LaIr$_{3}$Si$_{2}$ (space group P6/mmm) was studied in DFT (r2SCAN), where its bare intraband plasma frequency ħω_p equals 5.65 eV, its lowest unscreened intraband plasma energy over electric-field directions equals 3.34 eV, its lowest plasmon energy equals 16.79 eV, its fraction of incident sunlight absorbed by an opaque specimen equals 40 %, its fraction of daylight transmitted by a 10-nm-thick film equals 27 % and its width of the energy range where the principal components of Re ε differ in sign equals 0.00 eV.
HfNiRhPt (space group Pmmm) was studied in DFT (r2SCAN), where its bare intraband plasma frequency ħω_p equals 4.20 eV, its lowest unscreened intraband plasma energy over electric-field directions equals 3.74 eV, its lowest plasmon energy equals 13.83 eV, its fraction of incident sunlight absorbed by an opaque specimen equals 46 %, its fraction of daylight transmitted by a 10-nm-thick film equals 14 % and its width of the energy range where the principal components of Re ε differ in sign equals 0.00 eV.
Ni$_{3}$Zn$_{5}$ (space group I4/mmm) was studied in DFT (r2SCAN), where its bare intraband plasma frequency ħω_p equals 5.26 eV, its lowest unscreened intraband plasma energy over electric-field directions equals 5.17 eV, its lowest plasmon energy equals 13.93 eV, its quasi-static Q$_{LSPR}$ (−ε$_{1}$/ε$_{2}$) at 633 nm equals 0.62, its fraction of incident sunlight absorbed by an opaque specimen equals 34 % and its fraction of daylight transmitted by a 10-nm-thick film equals 40 %.
Within DFT (r2SCAN), Mg2Cu3Zn (space group R-3m) is found to have a bare intraband plasma frequency ħω_p of 7.60 eV, a lowest unscreened intraband plasma energy over electric-field directions of 7.31 eV, a lowest plasmon energy of 12.24 eV, a quasi-static Q$_{LSPR}$ (−ε$_{1}$/ε$_{2}$) at 633 nm of 1.5, a fraction of incident sunlight absorbed by an opaque specimen of 23 % and a fraction of daylight transmitted by a 10-nm-thick film of 34 %.
Hf$_{5}$Sn$_{3}$N (space group P6$_{3}$/mcm) was studied in DFT (r2SCAN), where its bare intraband plasma frequency ħω_p equals 2.64 eV, its lowest unscreened intraband plasma energy over electric-field directions equals 2.20 eV, its lowest plasmon energy equals 16.31 eV, its fraction of incident sunlight absorbed by an opaque specimen equals 50 %, its fraction of daylight transmitted by a 10-nm-thick film equals 25 % and its width of the energy range where the principal components of Re ε differ in sign equals 0.00 eV.
Within DFT (r2SCAN), WCr$_{2}$Ni$_{9}$ (space group P4/mmm) is found to have a bare intraband plasma frequency ħω_p of 2.83 eV, a lowest unscreened intraband plasma energy over electric-field directions of 2.00 eV, a lowest plasmon energy of 12.95 eV, a fraction of incident sunlight absorbed by an opaque specimen of 35 %, a fraction of daylight transmitted by a 10-nm-thick film of 11 % and a width of the energy range where the principal components of Re ε differ in sign of 0.00 eV.
Ba$_{2}$MgAg$_{6}$Al (space group R$\bar{3}$m) was studied in DFT (r2SCAN), where its bare intraband plasma frequency ħω_p equals 3.60 eV, its lowest unscreened intraband plasma energy over electric-field directions equals 2.83 eV, its lowest plasmon energy equals 7.70 eV, its quasi-static Q$_{LSPR}$ (−ε$_{1}$/ε$_{2}$) at 633 nm equals 1.2, its fraction of incident sunlight absorbed by an opaque specimen equals 33 % and its fraction of daylight transmitted by a 10-nm-thick film equals 44 %.
Within DFT (r2SCAN), LaRhPN (space group P4/nmm) is found to have a bare intraband plasma frequency ħω_p of 2.71 eV, a lowest unscreened intraband plasma energy over electric-field directions of 2.39 eV, a lowest plasmon energy of 15.75 eV, a fraction of incident sunlight absorbed by an opaque specimen of 62 %, a fraction of daylight transmitted by a 10-nm-thick film of 53 % and a width of the energy range where the principal components of Re ε differ in sign of 0.00 eV.
Within DFT (r2SCAN), Ca2Pd3GeSi4 (space group P-4m2) is found to have a bare intraband plasma frequency ħω_p of 4.59 eV, a lowest unscreened intraband plasma energy over electric-field directions of 2.91 eV, a lowest plasmon energy of 15.64 eV, a quasi-static Q$_{LSPR}$ (−ε$_{1}$/ε$_{2}$) at 633 nm of 0.25, a fraction of incident sunlight absorbed by an opaque specimen of 39 % and a fraction of daylight transmitted by a 10-nm-thick film of 31 %.
SrYAu$_{2}$Ge$_{2}$ (space group P$\bar{3}$m1) was studied in DFT (r2SCAN), where its bare intraband plasma frequency ħω_p equals 3.41 eV, its lowest unscreened intraband plasma energy over electric-field directions equals 1.52 eV, its lowest plasmon energy equals 12.55 eV, its quasi-static Q$_{LSPR}$ (−ε$_{1}$/ε$_{2}$) at 633 nm equals 0.48, its fraction of incident sunlight absorbed by an opaque specimen equals 46 % and its fraction of daylight transmitted by a 10-nm-thick film equals 38 %.
Cu$_{2}$Sb$_{2}$Se$_{5}$ (space group C2/m) was studied in r²SCAN+rVV10, where its bare intraband plasma frequency ħω_p equals 2.42 eV, its lowest unscreened intraband plasma energy over electric-field directions equals 1.74 eV, its lowest plasmon energy equals 17.23 eV, its fraction of incident sunlight absorbed by an opaque specimen equals 60 %, its fraction of daylight transmitted by a 10-nm-thick film equals 33 % and its width of the energy range where the principal components of Re ε differ in sign equals 0.00 eV.
Within DFT (r2SCAN), Ca3ZnGa3Ge2 (space group P-62m) is found to have a bare intraband plasma frequency ħω_p of 3.51 eV, a lowest unscreened intraband plasma energy over electric-field directions of 3.39 eV, a lowest plasmon energy of 13.42 eV, a fraction of incident sunlight absorbed by an opaque specimen of 40 %, a fraction of daylight transmitted by a 10-nm-thick film of 13 % and a width of the energy range where the principal components of Re ε differ in sign of 0.00 eV.
Hf4O (space group Fdd2) was studied in DFT (r2SCAN), where its bare intraband plasma frequency ħω_p equals 3.04 eV, its lowest unscreened intraband plasma energy over electric-field directions equals 2.41 eV, its lowest plasmon energy equals 15.43 eV, its fraction of incident sunlight absorbed by an opaque specimen equals 46 %, its fraction of daylight transmitted by a 10-nm-thick film equals 21 % and its width of the energy range where the principal components of Re ε differ in sign equals 0.00 eV.
Within DFT (r2SCAN), La$_{2}$Ir$_{4}$Ga$_{3}$Ge (space group P$\bar{4}$m2) is found to have a bare intraband plasma frequency ħω_p of 3.67 eV, a lowest unscreened intraband plasma energy over electric-field directions of 2.57 eV, a lowest plasmon energy of 13.67 eV, a quasi-static Q$_{LSPR}$ (−ε$_{1}$/ε$_{2}$) at 633 nm of 0.09, a fraction of incident sunlight absorbed by an opaque specimen of 43 % and a fraction of daylight transmitted by a 10-nm-thick film of 24 %.
TmCd3 (space group Cmcm) was studied in DFT (r2SCAN), where its bare intraband plasma frequency ħω_p equals 4.95 eV, its lowest unscreened intraband plasma energy over electric-field directions equals 4.15 eV, its lowest plasmon energy equals 10.60 eV, its quasi-static Q$_{LSPR}$ (−ε$_{1}$/ε$_{2}$) at 633 nm equals 0.50, its fraction of incident sunlight absorbed by an opaque specimen equals 35 % and its fraction of daylight transmitted by a 10-nm-thick film equals 27 %.
Within DFT (r2SCAN), Ru$_{4}$PdAl$_{5}$ (space group P4/mmm) is found to have a bare intraband plasma frequency ħω_p of 5.95 eV, a lowest unscreened intraband plasma energy over electric-field directions of 4.46 eV, a lowest plasmon energy of 22.66 eV, a quasi-static Q$_{LSPR}$ (−ε$_{1}$/ε$_{2}$) at 633 nm of 0.24, a fraction of incident sunlight absorbed by an opaque specimen of 38 % and a fraction of daylight transmitted by a 10-nm-thick film of 48 %.
ordered Mg$_{3}$In$_{0.5}$Ga$_{0.5}$ (space group P4/mmm) was studied in DFT (r2SCAN), where its bare intraband plasma frequency ħω_p equals 7.60 eV, its lowest unscreened intraband plasma energy over electric-field directions equals 7.55 eV, its lowest plasmon energy equals 11.78 eV, its quasi-static Q$_{LSPR}$ (−ε$_{1}$/ε$_{2}$) at 633 nm equals 1.6, its fraction of incident sunlight absorbed by an opaque specimen equals 17 % and its fraction of daylight transmitted by a 10-nm-thick film equals 19 %.
Nb$_{2}$Ni$_{3}$Ir$_{3}$ (space group Pmmm) was studied in DFT (r2SCAN), where its bare intraband plasma frequency ħω_p equals 3.58 eV, its lowest unscreened intraband plasma energy over electric-field directions equals 3.41 eV, its lowest plasmon energy equals 14.47 eV, its fraction of incident sunlight absorbed by an opaque specimen equals 37 %, its fraction of daylight transmitted by a 10-nm-thick film equals 9 % and its width of the energy range where the principal components of Re ε differ in sign equals 0.00 eV.
Within DFT (r2SCAN), Hf$_{6}$TiIn (space group P4/mmm) is found to have a bare intraband plasma frequency ħω_p of 2.70 eV, a lowest unscreened intraband plasma energy over electric-field directions of 2.41 eV, a lowest plasmon energy of 17.20 eV, a quasi-static Q$_{LSPR}$ (−ε$_{1}$/ε$_{2}$) at 633 nm of 0.22, a fraction of incident sunlight absorbed by an opaque specimen of 39 % and a fraction of daylight transmitted by a 10-nm-thick film of 22 %.
Within DFT (r2SCAN), Ca2Ag4Ga3Al (space group P-4m2) is found to have a bare intraband plasma frequency ħω_p of 6.33 eV, a lowest unscreened intraband plasma energy over electric-field directions of 5.82 eV, a lowest plasmon energy of 11.18 eV, a quasi-static Q$_{LSPR}$ (−ε$_{1}$/ε$_{2}$) at 633 nm of 1.3, a fraction of incident sunlight absorbed by an opaque specimen of 25 % and a fraction of daylight transmitted by a 10-nm-thick film of 36 %.
Within DFT (r2SCAN), Ti3SiN2 (space group P63/mmc) is found to have a bare intraband plasma frequency ħω_p of 3.18 eV, a lowest unscreened intraband plasma energy over electric-field directions of 3.03 eV, a lowest plasmon energy of 16.03 eV, a quasi-static Q$_{LSPR}$ (−ε$_{1}$/ε$_{2}$) at 633 nm of 0.61, a fraction of incident sunlight absorbed by an opaque specimen of 35 % and a fraction of daylight transmitted by a 10-nm-thick film of 24 %.
Hf$_{2}$TaZn$_{6}$ (space group P6/mmm) was studied in DFT (r2SCAN), where its bare intraband plasma frequency ħω_p equals 3.79 eV, its lowest unscreened intraband plasma energy over electric-field directions equals 3.24 eV, its lowest plasmon energy equals 16.45 eV, its fraction of incident sunlight absorbed by an opaque specimen equals 48 %, its fraction of daylight transmitted by a 10-nm-thick film equals 28 % and its width of the energy range where the principal components of Re ε differ in sign equals 0.00 eV.
Within DFT (r2SCAN), Y$_{3}$Mg$_{2}$Ga (space group P$\bar{3}$m1) is found to have a bare intraband plasma frequency ħω_p of 2.98 eV, a lowest plasmon energy of 12.32 eV, a fraction of incident sunlight absorbed by an opaque specimen of 46 %, a fraction of daylight transmitted by a 10-nm-thick film of 23 %, a width of the energy range where the principal components of Re ε differ in sign of 0.00 eV and an avg. Im ε$_{inter}$ for λ from 800 to 2500 nm of 20.
Within DFT (r2SCAN), ScTa$_{6}$Sn$_{6}$ (space group P6/mmm) is found to have a bare intraband plasma frequency ħω_p of 2.42 eV, a lowest plasmon energy of 17.36 eV, a fraction of incident sunlight absorbed by an opaque specimen of 45 %, a fraction of daylight transmitted by a 10-nm-thick film of 25 %, a width of the energy range where the principal components of Re ε differ in sign of 0.00 eV and an avg. Im ε$_{inter}$ for λ from 800 to 2500 nm of 42.
Within DFT (r2SCAN), Pd$_{2}$PtSi (space group Fmmm) is found to have a bare intraband plasma frequency ħω_p of 2.93 eV, a lowest unscreened intraband plasma energy over electric-field directions of 2.69 eV, a quasi-static Q$_{LSPR}$ (−ε$_{1}$/ε$_{2}$) at 633 nm of 0.06, a fraction of incident sunlight absorbed by an opaque specimen of 41 %, a fraction of daylight transmitted by a 10-nm-thick film of 18 % and a width of the energy range where the principal components of Re ε differ in sign of 0.00 eV.
ZrTaSb (space group I4/mmm) was studied in DFT (r2SCAN), where its bare intraband plasma frequency ħω_p equals 3.36 eV, its lowest unscreened intraband plasma energy over electric-field directions equals 2.51 eV, its lowest plasmon energy equals 18.54 eV, its fraction of incident sunlight absorbed by an opaque specimen equals 46 %, its fraction of daylight transmitted by a 10-nm-thick film equals 22 % and its width of the energy range where the principal components of Re ε differ in sign equals 0.00 eV.
Th$_{2}$CoC (space group Cmcm) was studied in DFT (r2SCAN), where its bare intraband plasma frequency ħω_p equals 3.74 eV, its lowest unscreened intraband plasma energy over electric-field directions equals 1.38 eV, its lowest plasmon energy equals 13.81 eV, its quasi-static Q$_{LSPR}$ (−ε$_{1}$/ε$_{2}$) at 633 nm equals 0.06, its fraction of incident sunlight absorbed by an opaque specimen equals 40 % and its fraction of daylight transmitted by a 10-nm-thick film equals 21 %.
Au$_{5}$As (space group P4/mmm) was studied in DFT (r2SCAN), where its bare intraband plasma frequency ħω_p equals 7.25 eV, its lowest plasmon energy equals 10.57 eV, its quasi-static Q$_{LSPR}$ (−ε$_{1}$/ε$_{2}$) at 633 nm equals 1.4, its fraction of incident sunlight absorbed by an opaque specimen equals 25 %, its fraction of daylight transmitted by a 10-nm-thick film equals 33 % and its width of the energy range where the principal components of Re ε differ in sign equals 0.00 eV.
Au9Ga2Bi (space group P6/mmm) was studied in DFT (r2SCAN), where its bare intraband plasma frequency ħω_p equals 5.35 eV, its lowest plasmon energy equals 11.40 eV, its quasi-static Q$_{LSPR}$ (−ε$_{1}$/ε$_{2}$) at 633 nm equals 0.92, its fraction of incident sunlight absorbed by an opaque specimen equals 28 %, its fraction of daylight transmitted by a 10-nm-thick film equals 22 % and its width of the energy range where the principal components of Re ε differ in sign equals 0.00 eV.
Ca3Pd7As4 (space group C2/m) was studied in DFT (r2SCAN), where its bare intraband plasma frequency ħω_p equals 2.69 eV, its lowest unscreened intraband plasma energy over electric-field directions equals 2.18 eV, its lowest plasmon energy equals 14.00 eV, its fraction of incident sunlight absorbed by an opaque specimen equals 48 %, its fraction of daylight transmitted by a 10-nm-thick film equals 33 % and its width of the energy range where the principal components of Re ε differ in sign equals 0.00 eV.
FeNp$_{2}$N$_{3}$ (space group Immm) was studied in DFT (r2SCAN), where its bare intraband plasma frequency ħω_p equals 2.91 eV, its lowest unscreened intraband plasma energy over electric-field directions equals 2.27 eV, its lowest plasmon energy equals 14.04 eV, its fraction of incident sunlight absorbed by an opaque specimen equals 56 %, its fraction of daylight transmitted by a 10-nm-thick film equals 44 % and its width of the energy range where the principal components of Re ε differ in sign equals 0.00 eV.
Sr2PdCu3Ge4 (space group P-4m2) was studied in DFT (r2SCAN), where its bare intraband plasma frequency ħω_p equals 5.33 eV, its lowest unscreened intraband plasma energy over electric-field directions equals 3.32 eV, its lowest plasmon energy equals 2.79 eV, its energy width of the transparent range above the plasmon equals 0.00 eV, its quasi-static Q$_{LSPR}$ (−ε$_{1}$/ε$_{2}$) at 633 nm equals 1.1 and its fraction of incident sunlight absorbed by an opaque specimen equals 33 %.